First-principles data

| compound | symmetry | functional | remark | result |
|---|---|---|---|---|
| Ce(001) on top of ScB2(10−11) (aluminium diboride structure) | - | r²SCAN+rVV10 | - | work of separation 2.68 J/m²; work of adhesion (at most twice the metal's surface energy) 2.68 J/m²; contact angle 34 degrees; spacing 2.24 Å |
| RbLiZn2O3 | P42/mnm | DFT-HSE06 | - | calculated least direct gap 3.65 eV; calculated band gap with spin-orbit coupling 3.65 eV |
| Mg2Al2Ta2O9 | P-3c1 | DFT-r2SCAN | - | density 6.73 g/cm³; energy above competing phases 177 meV/atom; cohesive energy 6.39 eV/atom |
| La3In2Ga | P-3m1 | DFT-PBEsol | without LO-TO splitting | highest zone-center phonon 145 cm-1 |